Simulation summary

Compound & Space group & Functional & Result \\
\hline
YPd3Au9 & C2/m & DFT-r2SCAN & unit cell volume 478.1 Å³; number of formula units Z 2 \\
BaInGa3 & I-4m2 & vdW-DF2 & unit cell volume 293.3 Å³; number of formula units Z 2; volume per atom 29.33 Å³ \\
CdGe$_{8}$Se$_{2}$ & P$\bar{3}$m1, no. 164 & r2SCAN+rVV10 & unit-cell volume (Z = 1) 258.5 Å³ \\
IrMo$_{3}$Te$_{5}$ & P$\bar{1}$, no. 2 & r2SCAN+rVV10 & cell volume V (Z = 6) 1475 Å³ \\